With r²SCAN+rVV10, we obtain for La6PtAs2 (space group P-62m) a cell volume (9 atoms) of 254.4 Å³.